First-principles data

Be3Mn4Si3O12Se [P-43n, No. 218] was studied in r2SCAN+U, where its K0 equals 121 GPa. Within r²SCAN, the (11-20) face of ScAl2 [P6/mmm, No. 191] (8.9 Å film) is found to have a surface energy per unit area of 1.4 J/m^2. Within r2SCAN+rVV10, Ba8RhIr2 [C2/m, No. 12] is found to have a (ρλ)_max (worst transport axis) of 50.0 ×10⁻¹⁶ Ω m² and a spin polarization of the current of 9 %. A neutral B vacancy in GaAlBN3 [Cc] (36-atom cell) was studied in PBEsol (remark: doubtful: the cell, or its vacuum, may be too small for this result), where its net magnetic moment of the simulation cell (spin only) equals 1 μ_B and its maximum atom-resolved spin moment equals 0.314 μ_B. Co2As (dicobalt arsenide) [Fm-3m, No. 225] was studied in r²SCAN, where its mean imaginary dielectric constant ε₂ due to interband transitions at wavelengths of 800 to 2500 nm equals 21. Within r²SCAN, Y4RhPt3 [Pmm2, No. 25] (remark: metallic, and in good metals electrons carry most of the heat) is found to have a B/G ratio of 3.59, a compressional wave velocity of 3.85 km s⁻¹, a transverse elastic wave velocity vt of 1.74 km s⁻¹, a mean sound velocity vm of 1.96 km s⁻¹, a Debye temperature of 208 K and a minimum phonon thermal conductivity of 0.52 W/m·K. Zr3PdZn8 [R3m] was studied in r²SCAN, where its (ρλ)_max (worst transport axis) equals 39.8 ×10⁻¹⁶ Ω m² and its spin polarization of the current equals 9 %. Within r2SCAN+rVV10 shifted to the HSE06 gap, Tl4PbSe3 [P4/ncc] is found to have a computed E_onset − Eg of 0.85 eV, a direct absorption onset at α = 10 μm⁻¹ of 1.67 eV, a direct optical absorption coefficient α at λ = 589 nm of 35 per μm and an ideal solar cell efficiency for a 0.5 μm thick absorber with direct absorption only of 5.0 %. C on As's site in chalcopyrite InAlAs2 [I-42d] was studied in r2SCAN+rVV10 with HSE06 band edges, where its transition level ε(0/-) measured from the VBM equals 0.04 eV and its transition level ε(0/-) measured down from the CBM equals 1.60 eV. Within r2SCANh, periclase (magnesium monoxide) is found to have a Debye temperature of 967 K. In the lab, MgO (Fm-3m) shows a Debye temperature of 936 K (periclase, from elastic constants, from room-temperature mean sound velocity). Rb3Bi3Te2SSe3 [Cm, No. 8] was studied in r²SCAN, where its frequency of the highest optical mode at Γ in the computed cell equals 200.9 cm⁻¹. GdBi11Ge12Te36 [P321, No. 150] was studied in r2SCAN+rVV10 (remark: the magnetic order is undecided), where its maximum on-site magnetic moment equals 7.05 μ_B, its net magnetization equals 0.04 T and its energy of the lowest non-ferromagnetic order relative to the ferromagnetic state equals 0.0 meV per magnetic atom. Ca2Rh2As [Fdd2, No. 43] was studied in r²SCAN, where its (ρλ)_max (worst transport axis) equals 58.7 ×10⁻¹⁶ Ω m². Within r²SCAN, Yb2Si5N8 [Cc, No. 9] is found to have an electron effective mass m* of 0.66 m_e. The (11-20) face of Ba3CaRuO6 [R-3c, No. 167] (outermost layer 2 Ba, subsurface 2 O) was studied in r²SCAN (remark: The ionisation energy lies outside the usual range, so it may be wrong), where its surface energy per unit area equals 0.8 J/m^2. Within r²SCAN, Sr2Cu4ZnGe3 [P-4m2, No. 115] is found to have a (ρλ)_max (worst transport axis) of 20.1 ×10⁻¹⁶ Ω m². The (1 1 1) face of TbNi4Au [F-43m, No. 216] (outermost layer Au, subsurface Ni and, on the other side, outermost layer 3 Ni, subsurface Tb) was studied in r²SCAN, where its average surface formation energy equals 1.82 J/m^2 and its mean surface stress (fxx + fyy)/2 (tension positive) equals 0.8 N/m. Tl2NdPmSe4 [P2/m] was studied in r2SCAN+rVV10, where its electron effective mass m* equals 0.79 m_e. NaSrFeF6 [P2_12_12_1, No. 19] (at 300 K) was studied in r2SCAN+U, where its intragrain lattice thermal conductivity along a for a grain size of 100 nm equals 0.86 W/m·K, its b-axis lattice thermal conductivity of a single 100 nm grain equals 0.77 W/m·K and its intragrain lattice thermal conductivity along c for a grain size of 100 nm equals 0.79 W/m·K. Li on Cd's site in CdZnTe2 [Cm] (site 2a at 0.24 0 0.74, in the growth that favours it most) was studied in r2SCAN+rVV10 with HSE06 band edges, where its charge-state +1 formation energy (EF at the VB maximum) equals 1.30 eV, its charge-state 0 formation energy (EF at the VB maximum) equals 0.82 eV and its charge-state -1 formation energy (EF at the VB maximum) equals 0.86 eV. A missing O atom (VO) in La2MgNiO6 [R-3, No. 148] was studied in r2SCAN with HSE06 band edges (remark: further charges may be stable), where its zero-phonon energy for electron capture at a centre of charge +2 equals 1.63 eV, its relaxation energy for electron capture in charge state +2 equals 0.63 eV, its average phonon energy for electron capture in charge state +2 equals 66 meV, its lower bound on the HR factor for electron capture at charge +2 equals 9.5, its classical electron capture barrier ΔEb (initial charge +2) equals 0.40 eV and its emission maximum assuming radiative electron capture by a center of charge +2 equals 1.00 eV. Nb4Cr [R-3m] was studied in HSE06, where its volume per atom equals 17 A^3/atom. Within r2SCAN+rVV10, AlGeBi [Pm, No. 6] is found to have a theoretical density of 6.96 g/cc, an energy above the lowest-energy combination of other phases of 73 meV atom⁻¹, an E_coh per atom of 3.38 eV atom⁻¹ and a density of states at the Fermi energy of 0.27 per eV per atom. Ba2Ag15Sn2 [R-3m] was studied in r²SCAN, where its imaginary part of the interband dielectric function at 3 eV equals 4.3 and its imaginary part of the interband dielectric function at 5 eV equals 4.6. Bi3P [R3m, No. 160] was studied in r2SCAN+rVV10, where its bismuth 6s density of states at the Fermi energy per eV per bismuth atom equals 0.010, its bismuth 6p density of states at the Fermi energy per eV per bismuth atom equals 0.076 and its phosphorus 3p density of states at the Fermi energy per eV per phosphorus atom equals 0.094. Ni3Sn4 [C2/m] (-2.4% uniaxial strain along [100]) was studied in r²SCAN, where its computed energy band gap equals 0.0 eV. In experiments on unstrained Ni3Sn4 (C2/m), the band gap is 0 eV (metallic, no gap). P-type carriers in scheelite-type sodium technetate(VII) was studied in HSE06+SOC, where its Seebeck coefficient α for a doping density of 1e+18/cm³ at 600 K equals 845 uV/K, its Seebeck coefficient α for a doping density of 1e+19/cm³ at 600 K equals 647 uV/K, its Seebeck coefficient α for a doping density of 1e+20/cm³ at 600 K equals 449 uV/K and its Seebeck coefficient α for a doping density of 1e+21/cm³ at 600 K equals 255 uV/K. Within HSE06, Sr3MgGe2O8 [C2/c, No. 15] is found to have a computed minimum vertical gap between the valence and conduction bands of 5.66 eV and a computed energy gap including spin-orbit interaction of 5.66 eV. The (1 1 0) face of PtSbS [P2_13, No. 198] (outermost layer S, subsurface Pt2SbS) was studied in r²SCAN, where its work function equals 5.2 eV. The (1 0 1) face of CoNiGe [Pnma, No. 62] was studied in r²SCAN, where its surface energy per unit area equals 1.6 J/m^2. A H interstitial defect (H_i) in BeSiB2As4 [I-4, No. 82] was studied in r2SCAN, against HSE06's band edges, where its position of the defect's donor level below E_CBM equals 0.74 eV, its energy of the defect's acceptor level (E_VBM = 0) equals 0.71 eV, its ionization energy of the deepest defect level, measured from the nearer band edge equals 0.71 eV and its ΔE_form(H_i, q = +1) at the VBM equals 1.72 eV. Within PET-OMat-S (machine-learned potential), Y2CuIn [Fm-3m] is found to have a min. optical phonon freq. at Γ (imag. as negative) of 38.94 cm⁻¹.